First-principles data

Sr2Ir3In5 (Cmc2_1, orthorhombic) by r2SCAN => cell volume 904.4 Å³, number of formula units Z 4, volume per atom 22.61 Å³
Sr4Al6O13 (I-43m, cubic) by r2SCAN => unit cell volume (Z = 2) 744.7 Å³
K2Tl3InBr6 (C2, monoclinic) by PET-OMAD-S (machine-learned potential) => unit cell volume 841.4 Å³, number of atoms in the cell 24
Ta3W6Mo (P4/mmm, tetragonal) by r2SCAN => unit cell volume (Z = 1) 163.9 Å³, volume per atom 16.39 Å³
Sc4SeO2 (R-3m) by PBEsol => cell volume V (hexagonal axes, 21 atoms) 317.4 Å³, volume per atom 15.11 Å³
NaYFe2O6 (P2_1, monoclinic) by r2SCAN+U => volume of the unit cell 211.2 Å³, number of atoms in the cell 20
InAlSb2 (P3m1, trigonal) by r2SCAN => cell volume 129.1 Å³, number of formula units Z 1
Nb2WCo4Cu (Pmmm) by r2SCAN => volume of the unit cell (Z = 1) 101.9 Å³, volume per atom 12.74 Å³
LiTi2SbO6 (R3) by r2SCAN => conventional cell volume (hexagonal axes, 30 atoms) 344.4 Å³
BaSr2Zr3O9 (P4/mmm, tetragonal) by rigid-ion Morse (force field) => unit cell volume (15 atoms) 217.7 Å³, volume per atom 14.51 Å³
MnAu6Li (C2/m) by PBEsol => volume of the unit cell 257.4 Å³, number of atoms in the cell 16
Zr3Si (I4/mmm) by PBEsol => unit cell volume 156.4 Å³, number of formula units Z 2, volume per atom 19.55 Å³